First-principles data

r²SCAN run on tetragonal VGa(101) (P4/mmm, no. 123), VGa-terminated, with VGa beneath finished: tensile surface stress τ averaged over in-plane directions = 2.5 N/m
r²SCAN run on Zr3C2N (P-3m1), (10-12) surface, ending in Zr3C2N over Zr3C2N finished: tensile surface stress τ averaged over in-plane directions = 2.5 N/m